DFT results

[r²SCAN] Lu2Zn17 [R-3m, No. 166]: width of the hyperbolic frequency range = 0.00 eV, average interband ε₂ between 800 and 2500 nm = 52
[r²SCAN] MoFeAs [Pnma, No. 62] (remark: With all its spins parallel, the crystal lies 55 meV per spin above this order in r2SCAN, which is far less than in the model. So its spins don't follow the model, and none of these values can be relied on): average on-site plus induced spin moment μ_s per Fe = 1.78 μ_B
[r²SCAN] interface between GdSi and Si(001): γ_int = 0.805 J/m2
[r2SCAN+rVV10] BaAg2GeSe3S [P1, No. 1]: elastic modulus c44 = 16.6 GPa, elastic modulus c55 = 16.0 GPa, elastic modulus c66 = 19.2 GPa, elastic modulus c14 = -5.1 GPa, elastic modulus c15 = 7.8 GPa, elastic modulus c16 = -8.3 GPa